Computed values

- La3Cu2Sn7 (Cmmm): DFT-r2SCAN density 7.44 g/cm^3
- strontium mercury cadmium fluoride (SrHgCdF6) (P-31c, No. 163): DFT-r2SCAN average Bader volume of Sr 17.9 Å3, average Bader volume of Hg 18.9 Å3, average Bader volume of Cd 14.5 Å3, average Bader volume of F 16.8 Å3
- Sc-Ir-Ag compound Sc3Ir2Ag (P4/mmm, No. 123): DFT-r2SCAN N_3d(EF) of Sc in states/(eV·Sc atom) 0.42, N_5d(EF) of Ir in states/(eV·Ir atom) 0.21, N_4d(EF) of Ag in states/(eV·Ag atom) 0.054
- Ba-Ru-Sn compound Ba3Ru2Sn7 (Cmmm, No. 65): DFT-r2SCAN ħω_p 2.38 eV, Fermi velocity vF (rms) 3.26 ×10⁵ m/s, electrical resistivity times electron MFP 31.5 ×10⁻¹⁶ Ω m², smallest intraband plasma frequency 1.81 eV, maximum Drude plasma frequency 2.88 eV, ρ × λ (best axis) 22.8 ×10⁻¹⁶ Ω m²
- silver indium fluoride (Ag6InF12) (R-3, No. 148): r²SCAN+SOC E_MCA -0.37 meV per magnetic atom, spin magnetisation 0.12 T
- Cs2Se3S2 (C2/m, No. 12): r²SCAN+rVV10 reflectance (λ = 450 nm) 24 %, reflectance (λ = 550 nm) 23 %, reflectance (λ = 633 nm) 24 %, reflectance (λ = 650 nm) 25 %
- ordered GeSe0.5S0.5 (Pmc21, No. 26): r²SCAN+rVV10 Ge 4s orbital occupancy per atom 1.8, mean energy of the filled germanium 4s states measured from the valence band edge -6.80 eV, Ge 4p orbital occupancy per atom 2.0, Se 4p orbital occupancy per atom 4.3, mean energy of the filled selenium 4p states measured from the valence band edge -3.14 eV, S 3p orbital occupancy per atom 4.4
- scandium niobium carbide (Sc3Nb2C4) (C2/m, No. 12): DFT-r2SCAN density of states at the Fermi energy 0.38 per eV per atom